Computed values

Compound; Space group; Functional; Volume of the conventional unit cell [Å³]; Number of formula units Z
Ge3Se4; P-3m1; r²SCAN+rVV10; 162.5; 1